Computed values

- VCrPt$_{2}$ (Cmmm, no. 65): r2SCAN+SOC μ$_{orb}$ of V (spins ∥ c) 0.015 μB, μ$_{orb}$ of Cr (spins ∥ c) 0.034 μB, m$_{L}$(V) with spins along the a direction 0.011 μB, m$_{L}$(Cr) with spins along the a direction 0.039 μB
- Sc$_{2}$MgB$_{6}$ (P6/mmm, no. 191): DFT-r2SCAN formation energy from the elements -0.67 eV/atom
- Ti5CrRh4 (P4/mmm): r2SCAN+SOC magnetocrystalline anisotropy constant -0.051 MJ/m³, E$_{MCA}$ -0.047 meV per magnetic atom
- LiLaGaNbN$_{4}$ (P3$_{1}$, no. 144): DFT-r2SCAN magnetic moment per atom 0.00 μ_B/atom
- YPuO$_{2}$Te (I4mm, no. 107): r2SCAN shifted to the HSE06 gap calculated excess of the optical onset over the energy gap 0.40 eV, direct absorption onset at α = 10 μm⁻¹ 2.52 eV, direct optical absorption coefficient α at λ = 589 nm 0.00 per μm, theoretical maximum power conversion efficiency of a 0.5 μm thick solar cell from direct absorption 12.8 %
- Cu$_{2}$RuS$_{3}$ (Cc, no. 9): r2SCAN+rVV10 formation energy from the elements -0.31 eV/atom
- TiPd$_{4}$Cu (C2/m, no. 12): DFT-r2SCAN rigidity modulus 54.9 GPa, modulus of elasticity in tension 149 GPa, Poisson ratio 0.36, density 10.3 g cm⁻³, bulk modulus B 177 GPa, A$_{U}$ 2.7
- CaNi$_{2}$Ga$_{2}$ (P4/nmm, no. 129), (100) face, d$_{slab}$ = 6.2 Å: DFT-PBEsol WF 3.90 eV
- ThGeO4 (I41/a), (110) surface, ending in 2 O over ThGe, from the bulk band edges: DFT-HSE06 surface ionization potential (IP) 7.98 eV
- CdZnSn2Sb4 (Ama2): DFT-HSE06 (remark: doubtful: it includes the strain energy of another functional's geometry) formation energy from the elements -0.07 eV/atom
- RbK3S2 (P-4m2): r2SCAN+rVV10 hole effective mass m$_{h}$* in the (001) plane 9.2 m_e, hole effective mass along the c axis 4.1 m_e
- Zn$_{2}$LiGaSe$_{4}$ (Amm2, no. 38): MACE-MPA-0 (machine-learned potential) lowest ω$_{opt}$(Γ) (< 0 if imaginary) 46.98 cm^-1
- P6/mmm YCu$_{5}$(0001) contact to Fm-3m CaF$_{2}$(111): r2SCAN+rVV10 with HSE06 band edges (remark: this method failed a lab check: a barrier's change between two metals on one substrate) n-type SBH 3.45 eV, p-type SBH 6.04 eV
- CrNi$_{2}$Pt (I-4m2, no. 119): DFT-r2SCAN formation energy from the elements -0.16 eV/atom
- HfTaPt$_{4}$ (C2/m, no. 12): DFT-r2SCAN bulk resistivity times mean free path along the axis where the product is largest 25.2 ×10⁻¹⁶ Ω m²
- NiPdF4 (P21): r2SCAN+U calculated smallest direct gap 0.49 eV